Computed values

Ba3SSe2 (space group Immm) by GGA-PBEsol -> hole mass (harmonic mean over directions) 0.492 m_e, shear modulus (Hill average) 23.76 GPa, Young's modulus (Hill average) 59.99 GPa, Poisson's ratio (Hill average) 0.263, longitudinal speed of sound in a polycrystal 3.878 km/s
strontium calcium rhodium oxide (SrCa<sub>2</sub>Rh<sub>3</sub>O<sub>8</sub>) (space group R3m) by r²SCAN -> states at the Fermi level 0.085 per eV per atom
Mn-Ni-Cu compound MnNi<sub>9</sub>Cu<sub>2</sub> (space group P4/mmm) by r²SCAN (remark: metallic, and in good metals electrons carry most of the heat) -> bulk over shear modulus 2.20, longitudinal sound speed 5.94 km/s, transverse sound speed 3.16 km/s, mean sound speed 3.53 km/s, Debye temperature 475 K, minimum lattice thermal conductivity 1.4 W/(m K)
Sr-Mg-In compound Sr<sub>5</sub>MgIn<sub>4</sub> (space group P4/mmm), (110)-oriented surface, 5.7 Å film by SCAN+rVV10 -> work function 2.79 eV
La-Ni-Ga compound LaNiGa<sub>2</sub> (space group Cmmm), (010)-oriented surface, Ga-terminated, with La beneath by r²SCAN -> surface energy 1.39 J/m²
BaSr3In (space group P21/c) by r²SCAN -> energy above hull 42 meV/atom, cohesive energy 2.20 eV/atom, density 3.45 g/cm³
Ag-Zn compound Ag<sub>2</sub>Zn (space group Fmmm) by r²SCAN -> volume 16.1 Å³ per atom
tantalum cobalt aluminum antimonide (Ta<sub>2</sub>Co<sub>2</sub>AlSb) (space group I-42d), neutral V<sub>Co</sub>, 24-atom cell, from the pure elements by mBEEF (remark: doubtful: it includes the strain energy of another functional's geometry) -> formation energy 3.77 eV
Sr(BF4)2 (space group C2/m) by r²SCAN -> energy above hull 28 meV/atom, cohesive energy 5.38 eV/atom, density 3.33 g/cm³
magnesium niobium oxide (Mg<sub>2</sub>Nb<sub>2</sub>O<sub>7</sub>) (space group C2/m) by r2SCAN shifted to the HSE06 gap -> refractive index at long wavelengths 1.90, electronic permittivity 3.59, refractive index at 589 nm 1.93, birefringence at long wavelengths 0.076, birefringence at 589 nm 0.082, Abbe number 35
strontium magnesium aluminum germanide (SrMgAl<sub>2</sub>Ge<sub>2</sub>) (space group P-3m1) by r²SCAN -> field gradient Vzz (Ge) -6.95 ×10²¹ V/m², field gradient's asymmetry (Ge) 0.00, quadrupole coupling size (Ge) 32.9 MHz, highest NQR line (Ge) 5.49 MHz
magnesium titanium oxide (MgTi<sub>4</sub>O<sub>8</sub>) (space group F-43m) by r2SCAN+U -> energy above hull 80 meV/atom, density 3.74 g/cm³
lanthanum magnesium germanide (La<sub>3</sub>Mg<sub>7</sub>Ge<sub>4</sub>) (space group C2/m) by r²SCAN -> bulk modulus 57 GPa
Ca4Ru6O19 (space group I23), no spin by r²SCAN -> formation energy -1.66 eV per atom
YNbGe (space group I4/mmm) by r²SCAN -> elastic constant (C11) 145 GPa, elastic constant (C12) 125 GPa, elastic constant (C13) 54.1 GPa, elastic constant (C33) 191 GPa, elastic constant (C44) 69.9 GPa, elastic constant (C66) 102 GPa
Sr3Al2N4 (space group C2/c) by r²SCAN -> electron mass (at 8° from c) 0.98 m_e, electron mass (along b) 1.3 m_e, electron mass (at 8° from the normal to the bc plane) 1.4 m_e
SnS on GeBi2Te4 by r2SCAN+rVV10 with HSE06 band edges -> electron barrier from the lower sheet into the upper 1.65 eV
L10 FeNi (space group P4/mmm) by GGA-PBEsol -> lattice constant a 2.473 Å, lattice constant c 3.525 Å, density 8.823 g/cm³, mean distance to the nearest neighbour 2.473 Å, shortest distance between two atoms 2.473 Å [experiment: a = 2.533, c = 3.582 Å (tetrataenite, X-ray diffraction); FeNi (tetrataenite, P4/mmm): density = 8.28 g/cm³]
amorphous InGaZnO (atomic ratio In:Ga:Zn:O = 14.3:14.3:14.3:57.1), Cu<sub>Ga</sub>, mean over sites by HSE (remark: this method missed its lab check; a learned potential made the glass; only 1 of 6 sites gave a value) -> vertical level above valence band (charge -1 to -2) 4.35 eV, vertical level below conduction band (charge -1 to -2) -1.58 eV
PtCo4 (space group I4/m) by r²SCAN (remark: doubtful: it includes the strain energy of another functional's geometry) -> formation energy -0.05 eV per atom
amorphous Bi54Ti27Zn19 oxide by r2SCAN+rVV10 (remark: a learned potential made the glass) -> density 7.191 g/cm³, Young's modulus 63.361 GPa, mean coordination of the cations 5.168, mean bond length 2.145 Å, formation energy -1.983 eV/atom
VOF3 (space group P21/c), (100) surface, ending in F over O, from the bulk band edges by r2SCAN+rVV10 -> surface ionization energy 10.23 eV
Fe-Ir compound FeIr<sub>2</sub> (space group I4/mmm) by r²SCAN -> interband ε2 (3 eV) 22, interband ε2 (5 eV) 7.3
lead magnesium oxide (PbMg<sub>2</sub>O<sub>4</sub>) (space group P4<sub>1</sub>22), compare: structure by PBEsol against the same structure relaxed again -> energy in PBEsol above the lower structure in its try's report 14 meV per atom
zinc ruthenium oxide (ZnRu<sub>2</sub>O<sub>6</sub>) (space group P321) by HSE -> electronic permittivity 13.2, refractive index 3.64, birefringence 0.396, reflectance below the gap 0.323, electronic polarisability 17.6 Å³ per formula unit
nitratine (NaNO<sub>3</sub>), holes by r2SCAN + SOC (remark: The holes are so heavy that they may hop rather than move in bands, which the calculation assumes) -> Seebeck coefficient at 300 K (doping 1e+18 per cm³) 886 μV/K, Seebeck coefficient at 300 K (doping 1e+19 per cm³) 687 μV/K, Seebeck coefficient at 300 K (doping 1e+20 per cm³) 489 μV/K, Seebeck coefficient at 300 K (doping 1e+21 per cm³) 290 μV/K
Ba<sub>2</sub>SbO<sub>2</sub>Se<sub>2</sub> (space group I4/mmm) by r²SCAN -> interband ε2 (0.5 eV) 0.00, interband ε2 (0.75 eV) 0.00, interband ε2 (1 eV) 0.00, interband ε2 (1.25 eV) 0.00, interband ε2 (1.5 eV) 0.07, interband ε2 (2 eV) 1.7
Ti on SiGe(001) by r2SCAN with HSE06 band edges -> electron barrier 0.39 eV, hole barrier 0.64 eV
titanium iron sulfide (Ti<sub>4</sub>FeS<sub>4</sub>) (space group I4/m) by GGA-PBEsol -> Poisson's ratio (Hill average) 0.260, longitudinal speed of sound in a polycrystal 6.704 km/s, transverse speed of sound in a polycrystal 3.821 km/s, elastic Debye temperature 511.3 K
Mg-Cr-Pd compound MgCr<sub>2</sub>Pd<sub>8</sub> (space group C2/m) by r²SCAN -> log moment slope with log volume 0.63, hydrostatic bulk modulus 154 GPa
indium vanadium oxide (InV<sub>2</sub>O<sub>6</sub>) (space group P-1) by r2SCAN+U -> density 5.04 g/cm³, energy above competing phases 34 meV/atom
scandium titanium nitride (Sc<sub>5</sub>Ti<sub>3</sub>N<sub>8</sub>) (space group R-3m) by r²SCAN -> width of hyperbolic range 0.00 eV, mean interband ε2 from 800 to 2500 nm 2.7